First-principles data

ZrLiRbF$_6$ (P312) was studied in DFT (PBEsol), where its lowest optical phonon at the zone centre (negative if imaginary) equals 62.20 cm⁻¹, its mean electronic relative permittivity equals 2.022, its long-wavelength refractive index (mean over directions) equals 1.422 and its birefringence (extraordinary less ordinary index) equals -0.021.

Within r²SCAN+rVV10, ordered Sn$_{0.5}$Ge$_{0.5}$S (Pmc2$_1$) is found to have a formation energy of -0.4 eV per atom.

ordered Ta$_{0.5}$Nb$_{2.5}$W (I4/mmm) was studied in r2SCAN meta-GGA, where its shear modulus equals 41.0 GPa, its Young's modulus equals 115 GPa, its Poisson ratio equals 0.41, its density equals 12.1 g/cm³, its hydrostatic bulk modulus equals 206 GPa and its universal anisotropy index equals 0.85.

NbAu$_2$ (11$\bar{2}$0) (P6/mmm) grown on In$_4$Se$_3$ (010) (Pnnm) was studied in r²SCAN+rVV10, where its shortest distance across equals 2.60 Å and its interface dipole equals 1.01 eV.